First-principles data

With r²SCAN+rVV10, we obtain for TlHf2Se4 (#63) a shear modulus of elasticity of 20 GPa and a Young modulus of 50 GPa.
Calculations on Li3Co4O8 (#166) with r²SCAN+U yield an E above hull of 18 meV per atom and a density ρ of 4.98 g cm⁻³.